Calculated properties

Q: What does PBEsol give for ordered In2.5Ga0.5Te4 [I-4, no. 82]?
A: The volume of the unit cell is 889.0 Å³ and the number of atoms in the cell is 28.

Task: estimate the PBEsol result for Ca3SnF2 [Cmcm].
Answer: volume of the unit cell (Z = 4) 537.3 Å³

Task: estimate the PBEsol result for Zn4Pb2SSe5 [P3m1, no. 156].
Answer: conventional cell volume 308.5 Å³, number of formula units Z 1 and volume per atom 25.71 Å³

Task: estimate the r2SCAN+D3(BJ) result for Zr3SSe5 [P3m1, no. 156].
Answer: volume of the conventional unit cell (Z = 1) 225.7 Å³ and volume per atom 25.08 Å³

Q: What does BEEF-vdW give for PtSSe [Cm, no. 8]?
A: The conventional cell volume is 410.4 Å³ and the number of atoms in the cell is 18.

Task: estimate the PBE result for ordered SnSe0.5Te0.5 [R-3m, no. 166].
Answer: cell volume V (hexagonal axes) 363.3 Å³ and number of atoms in the cell 12

Task: estimate the LDA result for Al2Rh3Pt3 [Pmmm, no. 47].
Answer: unit cell volume 109.8 Å³ and number of atoms in the cell 8

Q: What does MACE-MPA-0 (machine-learned potential) give for ZrMn2O6 [P-31m] (remark: not the ground state)?
A: The cell volume V is 98.38 Å³ and the number of atoms in the cell is 9.

Q: What does optB86b-vdW give for Th3P4-type La3S4?
A: The unit cell volume (Z = 4) is 654.4 Å³.

Q: What does PET-OMAD-S (machine-learned potential) give for ZnCd2MgS4 [P3m1, no. 156]?
A: The unit-cell volume is 182.3 Å³ and the number of formula units Z is 1.

Task: estimate the optB86b-vdW result for TiTeSe4 [Cmc21, no. 36].
Answer: unit cell volume (24 atoms) 618.0 Å³ and volume per atom 25.75 Å³

Task: estimate the PBEsol result for ordered Mg0.75Hg0.25O [Cm, no. 8].
Answer: cell volume V (32 atoms) 420.5 Å³

Q: What does r2SCAN give for Ag5AuF6 [C2/m]?
A: The conventional cell volume is 358.8 Å³ and the number of atoms in the cell is 24.

Q: What does PBEsol give for CdAg3 [P63/mmc, no. 194]?
A: The volume of the unit cell is 138.5 Å³, the number of formula units Z is 2 and the volume per atom is 17.32 Å³.

Q: What does BEEF-vdW give for Ag5IO6 [R-3c, no. 167]?
A: The volume of the unit cell (hexagonal axes, 72 atoms) is 1053 Å³.

Task: estimate the EAM (force field) result for CuCo5Ti4 [P4/mmm, no. 123] (remark: doubtful: it relaxed to a cell whose proportions differ from the given one's by over 8%).
Answer: unit-cell volume (10 atoms) 136.4 Å³

Q: What does r2SCAN give for PbCdK2 [Cmcm, no. 63]?
A: The cell volume V (16 atoms) is 620.2 Å³.

Q: What does PBEsol give for V2O5 [I4/mmm, no. 139]?
A: The unit cell volume is 213.0 Å³, the number of formula units Z is 2 and the volume per atom is 15.21 Å³.

Task: estimate the PBEsol result for Ge7C [Amm2, no. 38].
Answer: unit cell volume 320.2 Å³ and number of atoms in the cell 16

Task: estimate the HSE06 result for CdZn2Te3 [Cmc21, no. 36].
Answer: volume of the conventional unit cell (Z = 4) 743.6 Å³ and volume per atom 30.98 Å³

Task: estimate the HSE06+D3 result for CH3N3O2Se [P-1, no. 2].
Answer: volume of the conventional unit cell (20 atoms) 241.8 Å³ and volume per atom 12.09 Å³

Q: What does SevenNet-l3i5 (machine-learned potential) give for CuAu4Ni [P4/mmm, no. 123]?
A: The unit-cell volume (Z = 1) is 95.71 Å³ and the volume per atom is 15.95 Å³.

Task: estimate the PBE+D3 result for LiK5Se3 [P-62m, no. 189].
Answer: unit-cell volume 311.0 Å³ and number of formula units Z 1

Task: estimate the PBEsol result for PdNiSe2 [Pnnm, no. 58].
Answer: conventional cell volume (8 atoms) 132.0 Å³